r²SCAN predicts that InGa2Sn3 (Pn-3m) (remark: elastically unstable) has a mass density of 6.39 g/cc.
r²SCAN predicts that ZnPtO2 (P42/mmc) has a mass density of 9.79 g/cc, an E_compound − E_competing phases of 98 meV/atom and a cohesive energy of 4.19 eV atom⁻¹.
r²SCAN predicts that Cu2Sc5 (I4/mmm) has a mass density of 4.05 g/cc, an E_compound − E_competing phases of 66 meV/atom, a cohesive energy of 4.10 eV atom⁻¹ and a D(E_F) of 0.81 per eV per atom.
r²SCAN gives Ta3HfCN3 (P3m1) a mass density of 14.72 g/cc, a ⟨d_NN⟩ of 2.206 Å, a lattice parameter a of 3.030 Å, a unit-cell parameter c of 11.01 Å and a mean distance between the tantalum site and the 6 closest atoms of 2.219 Å.
r²SCAN gives amorphous Fe79B11Si10 (remark: a learned potential made the glass) a ρ of 7.16 g/cc.
r²SCAN gives Cu56Y21Al8Si15 metallic glass (at.%) (remark: a learned potential made the glass) a ρ of 6.229 g/cc and a ΔE_form of -0.294 eV atom⁻¹.
r²SCAN gives Ru3Ba6O12Cl2 (P-3m1) a mass density of 5.21 g/cc, an E_compound − E_competing phases of 11 meV/atom and a cohesive energy of 5.27 eV atom⁻¹.
r²SCAN gives Al4Co5Mg (P4/mmm) a mass density of 6.05 g/cc.
r²SCAN predicts that SnSiGe2C (Cm) has a mass density of 5.222 g/cc, a ⟨d_NN⟩ of 2.205 Å, a lattice parameter a of 12.46 Å, a lattice parameter b of 3.760 Å, a unit-cell parameter c of 9.430 Å and a cell angle beta (conventional cell) of 118.9 degrees.
r2SCAN+rVV10 gives SnLi2I6 (P-31c) a mass density of 4.86 g/cc, an E_compound − E_competing phases of 50 meV/atom and a cohesive energy of 2.49 eV atom⁻¹.
GGA-PBEsol gives Os5Ti4Si (P4/mmm) a mass density of 13.89 g/cc, an E_compound − E_competing phases of 25 meV/atom and a D(E_F) of 0.14 per eV per atom.
r²SCAN gives GaLa2P (Cmcm) a mass density of 5.48 g/cc, an E_compound − E_competing phases of 11 meV/atom, a cohesive energy of 4.77 eV atom⁻¹ and a D(E_F) of 0.55 per eV per atom.
r2SCAN+rVV10 predicts that TaSnGaS5 (P1) (nonmagnetic calculation) has a mass density of 4.87 g/cc, a cohesive energy of 4.60 eV atom⁻¹ and a D(E_F) of 0.267 per eV per atom.
r2SCAN+rVV10 predicts that SrMgSbCl (P63mc) has a mass density of 3.61 g/cc, an E_compound − E_competing phases of 102 meV/atom and a cohesive energy of 3.55 eV atom⁻¹.
r²SCAN predicts that Ca5P8 (C2/m) has a mass density of 2.54 g/cc, an E_compound − E_competing phases of -43 meV/atom and a cohesive energy of 3.97 eV atom⁻¹.
r²SCAN gives AlPdBa (Pbcm) a mass density of 5.97 g/cc, an E_compound − E_competing phases of 34 meV/atom, a cohesive energy of 3.85 eV atom⁻¹ and a D(E_F) of 0.44 per eV per atom.
a learned potential gives amorphous Mg57Si36Ti7 oxynitride with 10% N a ρ of 2.853 g/cc, a number density of atoms of 83.107 atoms/nm³ and a mean cation co-ordination number of 4.588.
r²SCAN predicts that Ta7LaO19 (P-6c2) has a mass density of 8.40 g/cc, an E_compound − E_competing phases of -14 meV/atom and a cohesive energy of 7.42 eV atom⁻¹.
r2SCAN+rVV10 predicts that MnCaSrSe3 (Cmcm) (remark: elastically unstable) has a mass density of 4.45 g/cc.
r²SCAN predicts that InTa2C (P63/mmc) has a mass density of 13.07 g/cc, a cohesive energy of 6.95 eV atom⁻¹ and a D(E_F) of 0.398 per eV per atom.
r2SCAN+U predicts that SrGdMnGaO6 (P21) has a mass density of 6.95 g/cc and an E_compound − E_competing phases of 20 meV/atom.
r²SCAN gives NiMgF6 (Fm-3m) a mass density of 3.13 g/cc, an E_compound − E_competing phases of 53 meV/atom and a cohesive energy of 3.90 eV atom⁻¹.
r²SCAN gives Al2Nb5C3 (R-3m) a mass density of 6.63 g/cc, an E_compound − E_competing phases of 1 meV/atom, a cohesive energy of 6.84 eV atom⁻¹ and a D(E_F) of 0.29 per eV per atom.
r2SCAN+rVV10 gives a-Ge25Te12Se63 (at.%) (remark: a learned potential made the glass) a ρ of 4.375 g/cc, a tensile modulus of 14.720 GPa, a ⟨CN⟩ of 2.513, a mean bond length ⟨d⟩ of 2.418 Å and a ΔE_form of -0.134 eV atom⁻¹.